CuAg$_3$Cd$_2$Ge$_2$S$_4$Se$_4$ in #5
functional: PBEsol
Cu$_2$CdGeS$_2$Se$_2$–Ag$_2$CdGeS$_2$Se$_2$ mixing energy (Fmm2 endmembers as reference): 3.658 meV per atom